1. CaLa2RhO6 [P21/c, No. 14]: HSE06 size of the largest magnetic moment inside any rhodium atomic sphere 0.59 μ_B